DFT results

HgZn3Se4 [Pmn21]
functional: r2SCAN+rVV10
energy above the ground-state hull: 15 meV atom⁻¹
E_coh: 2.74 eV atom⁻¹
ρ_calc: 6.19 g/cc
E_form (SOC): -0.672 eV atom⁻¹

indium gallium plutonium bromide In₂GaPuBr₆ [R3, No. 146]
functional: r2SCAN+rVV10
energy above the ground-state hull: 86 meV atom⁻¹
E_coh: 3.21 eV atom⁻¹
ρ_calc: 4.85 g/cc
E_form (SOC): -1.103 eV atom⁻¹

promethium bismuth protactinium oxide PmBiPa₂O₈ [Pmmm, No. 47]
functional: r2SCAN
remark: 4f levels left out
energy above the ground-state hull: 20 meV atom⁻¹
ρ_calc: 9.63 g/cc

Pr2O2Te [I4/mmm]
functional: r2SCAN
remark: 4f levels left out
energy above the ground-state hull: 0.0 meV atom⁻¹
ρ_calc: 6.68 g/cc
E_form (SOC): -3.124 eV atom⁻¹